Computed values

We ran r²SCAN and r²SCAN+rVV10 on Cs2SiSe4 in C2/m and found that its frequency of the highest polar LO mode is 518 cm^-1.
We ran r²SCAN and r²SCAN+rVV10 on wurtz-kesterite Ag2CdSnS4 and found that its frequency of the highest polar LO mode is 365 cm^-1.
When stannite-type Cu2ZnSiS4 is calculated with DFT-r2SCAN, the frequency of the highest polar LO mode is 528 cm^-1.
When CaV2O6 in C2/c is calculated with DFT-r2SCAN, the frequency of the highest polar LO mode is 1042 cm^-1.
When CuGa5Te8 in C2 is calculated with r²SCAN and r²SCAN+rVV10, the frequency of the highest polar LO mode is 234 cm^-1.
When CsMn(CN)3 in Fm-3m is calculated with r²SCAN+U and HSE06, the frequency of the highest polar LO mode is 2111 cm^-1.
We ran r²SCAN+U and HSE06 on CaLaMnSnO6 in P1 and found that its frequency of the highest polar LO mode is 718 cm^-1.
When CaSiAs2 in I-42d is calculated with DFT-r2SCAN, the frequency of the highest polar LO mode is 438 cm^-1.
When Ge(SO4)2 in R3 is calculated with DFT-r2SCAN, the frequency of the highest polar LO mode is 1410 cm^-1.
When YAuS2 in P6_3/mmc is calculated with r²SCAN and r²SCAN+rVV10 (remark: has imaginary modes), the frequency of the highest polar LO mode is 400 cm^-1.
We ran DFT-r2SCAN on NdTa7O19 in P-6c2 and found that its frequency of the highest polar LO mode is 990 cm^-1.
We ran DFT-r2SCAN on AgGaSeS in I2_12_12_1 and found that its frequency of the highest polar LO mode is 365 cm^-1.
When Ba2RhTaO6 in P6_3/mmc is calculated with DFT-r2SCAN, the frequency of the highest polar LO mode is 846 cm^-1.
When Ti(CO3)2 in P2_1/c is calculated with DFT-r2SCAN, the frequency of the highest polar LO mode is 1656 cm^-1.
We ran r²SCAN+U and HSE06 on double perovskite Ca2NiWO6 and found that its frequency of the highest polar LO mode is 772 cm^-1.
We ran DFT-r2SCAN on In4SnS8 in R3m and found that its frequency of the highest polar LO mode is 353 cm^-1.
We ran r²SCAN+U and HSE06 on ZnMnO(PO4) in C2/c and found that its frequency of the highest polar LO mode is 1142 cm^-1.
When BaAg2MgV2O8 in P-3 is calculated with DFT-r2SCAN, the frequency of the highest polar LO mode is 930 cm^-1.
When Ni2(O3)(SO4) in Pmn2_1 is calculated with r²SCAN+U and HSE06, the frequency of the highest polar LO mode is 1224 cm^-1.
We ran r²SCAN+U and HSE06 on TiNbO4 in C2/m and found that its frequency of the highest polar LO mode is 897 cm^-1.
We ran r²SCAN and r²SCAN+rVV10 on Y2In2SeS3 in P3m1 and found that its frequency of the highest polar LO mode is 305 cm^-1.
We ran DFT-r2SCAN on Na3RhH6 in Pnma and found that its frequency of the highest polar LO mode is 2006 cm^-1.
We ran DFT-r2SCAN on HfNb3O6 in R-3 and found that its frequency of the highest polar LO mode is 777 cm^-1.
When Ga2Si2O7 in P2_1/c is calculated with DFT-r2SCAN, the frequency of the highest polar LO mode is 1237 cm^-1.
When Mn2PtS6 in C2/m is calculated with r²SCAN+rVV10 and HSE06, the frequency of the highest polar LO mode is 377 cm^-1.
When LaV(PO4)2 in C2 is calculated with r²SCAN+U and HSE06, the frequency of the highest polar LO mode is 1207 cm^-1.
We ran DFT-r2SCAN on Ba3As2O6 in P-1 and found that its frequency of the highest polar LO mode is 752 cm^-1.
We ran DFT-r2SCAN on KAg2PS4 in I-42m and found that its frequency of the highest polar LO mode is 546 cm^-1.
When Rb3NiO2 in P4_2/mnm is calculated with r²SCAN+rVV10 and HSE06, the frequency of the highest polar LO mode is 715 cm^-1.
We ran DFT-r2SCAN on MgF2 in I4_1/amd and found that its frequency of the highest polar LO mode is 632 cm^-1.
When K2NiF4-type K2FeF4 is calculated with r²SCAN+U and HSE06, the frequency of the highest polar LO mode is 484 cm^-1.
When RbBe2(BO3)F2 in R-3c is calculated with DFT-r2SCAN, the frequency of the highest polar LO mode is 1398 cm^-1.